Computed values

Formula & Space group & Functional & Average distance from the Sb site to its first coordination shell [angstrom] \\
\hline
ReMoPSb3 & Cm & GGA-PBEsol & 2.887 \\